Computed values

TaNbMn2 (P4/mmm); DFT (r2SCAN); cohesive energy (E_coh) 5.27 eV/atom; total density of states (TDOS) at E_F 0.27 per eV per atom; Sommerfeld constant without mass enhancement 2.56 mJ/(mol K²); mass density 11.25 g cm⁻³; formation enthalpy with spin-orbit coupling -0.061 eV/atom